Simulation summary

Formula  Symmetry  System  Theory  Sommerfeld parameter γ [mJ/(mol K²)]
TaMnIrNi  Pmmm, no. 47  on the lattice of VMnIrNi  PBEsol+DMFT  22.176
CoPtZrSi2  F222  -  PBEsol+DMFT  7.940